First-principles data

PW91 predicts that HfOs (Pm-3m) has a unit cell volume of 34.51 Å³ and a number of formula units Z of 1. LDA predicts that molybdomenite (PbSeO3) has a unit cell volume of 149.9 Å³, a number of atoms in the cell of 10 and a volume per atom of 14.99 Å³. r2SCAN gives SrNiCu2Ga4 (R-3m) a unit cell volume (hexagonal axes, Z = 3) of 411.4 Å³ and a volume per atom of 17.14 Å³. r²SCAN+rVV10 predicts that cesium calcium protactinium selenide (Cs3Ca2PaSe6) (C2/m) has a unit cell volume of 787.7 Å³ and a number of formula units Z of 2.